Simulation summary

We ran DFT-r2SCAN on Ti2Fe2Co2AlGa [P-4m2] and found that its conventional cell volume is 95.55 Å³ and its number of atoms in the cell is 8.
We ran DFT-r2SCAN on Fe5Pd7 [P4/mmm] and found that its volume of the conventional unit cell (12 atoms) is 167.2 Å³.